Compound, Symmetry, Theory, Result
niobium(II) oxide, "Pm3̄m, #221", PBEsol+DMFT, largest long-lived d-shell local moment in the paramagnetic state 0.126 μB; maximum instantaneous local moment of a d shell 1.582 μB; quasiparticle mass renormalisation 1.128
VAg2, Cmcm, PBEsol+DMFT, largest long-lived d-shell local moment in the paramagnetic state 2.884 μB; maximum instantaneous local moment of a d shell 3.204 μB